DFT results

[r²SCAN] Cs3Rh2O6 (R-3): Rh 4d partial density of states at the Fermi level per eV per Rh atom = 0.30, O 2p partial density of states at the Fermi level per eV per O atom = 0.093